Computed values

Q: What does DFT (r2SCAN) give for a (10-14)-oriented rhombohedral ordered Mg0.5Cd0.5O surface in R-3m, #166 (O-terminated, with MgCd beneath)?
A: The half the trace of the surface stress tensor (tensile positive) is 3.5 N/m.

Q: What does r2SCAN+rVV10 give for a (100)-oriented monoclinic Ba19In9N9 surface in C2/m, #12 (terminated by half a layer of Ba, with BaIn3 beneath)?
A: The half the trace of the surface stress tensor (tensile positive) is 0.5 N/m.

Task: estimate the DFT (r2SCAN) result for a (10-11)-oriented rhombohedral TlAgO2 surface in R-3m, #166 (terminated by half a layer of Ag, with O beneath).
Answer: half the trace of the surface stress tensor (tensile positive) 0.5 N/m

Q: What does r2SCAN+rVV10 give for a (100)-oriented monoclinic Zn2Sn2Sb3P surface in C2, #5 (terminated by half a layer of Sb, with ZnSn beneath)?
A: The half the trace of the surface stress tensor (tensile positive) is 0.9 N/m.

Task: estimate the DFT (r2SCAN) result for a (110)-oriented full-Heusler Ni2NbSn surface (Ni2NbSn-terminated, with Ni2NbSn beneath).
Answer: half the trace of the surface stress tensor (tensile positive) 3.6 N/m

Q: What does DFT (r2SCAN) give for a (001)-oriented orthorhombic BaSrSi surface in Pnma, #62 (Ba-terminated, with Si beneath)?
A: The half the trace of the surface stress tensor (tensile positive) is 0.4 N/m.

Q: What does DFT (r2SCAN) give for a (010)-oriented monoclinic Y2Al3Si2 surface in C2/m, #12 (Y2Al3Si2-terminated, with Y2Al3Si2 beneath)?
A: The half the trace of the surface stress tensor (tensile positive) is 2.3 N/m.

Task: estimate the r2SCAN+rVV10 result for a (100)-oriented orthorhombic Sr3GaP3 surface in Cmce, #64 (terminated by 2 Sr, with 2 P beneath).
Answer: half the trace of the surface stress tensor (tensile positive) 0.9 N/m